Calculated properties

Ti4CrAl3 (P4/mmm, no. 123) / r2SCAN meta-GGA / mean-field ordering temperature: 474 K / Weiss temperature: 474 K